DFT results

formula; space group; method; remark; result
RhTaMoO7; P2_1/c; r²SCAN+rVV10; -; net magnetic moment 0.00 μB/formula unit
Ag7Cr4O16; R-3m; DFT-r2SCAN; -; total moment μ_tot 0.00 μB per formula unit
LaMn2Si2; I4/mmm; DFT-PBEsol; other calculations of this phase find no net moment; total moment μ_tot 3.60 μB per formula unit
MnPd3Cu4; Pmm2; DFT-r2SCAN; the magnetic order is undecided; magnetic moment 4.45 μB per formula unit
ScAlCO; P6_3mc; DFT-r2SCAN; -; total moment μ_tot 0.00 μB per formula unit
Fe2ZrAl; Fm-3m; DFT-PBE; -; net magnetic moment 0.89 μB/formula unit
GaH2Br5; P1; r²SCAN+D4; -; net magnetic moment 0.00 μB/formula unit
La3FeAu; C2/m; DFT-r2SCAN; -; magnetic moment 0.00 μB/formula unit
Sr4ScMoO8; P2/m; r²SCAN+U; -; magnetic moment 0.00 μB per formula unit
Y6AlCr2N3; C2/m; DFT-r2SCAN; not the ground state; total spin moment 6.63 μB/formula unit
Mo2CrPtN; P4/mmm; DFT-PBEsol; -; total magnetic moment 0.45 μB/formula unit
SnAsTe3; R3m; optB88-vdW; -; magnetic moment per formula unit 0.00 μB